Computed values

S3 Se2 Sn6 Te1 in C2 was studied in r²SCAN+SOC (remark: doubtful: the cell and its end members may not have kept one structure), where its mixing enthalpy with respect to Immm Sn3SeTe2 and Immm Sn3SeS2 equals 3.911 meV per atom.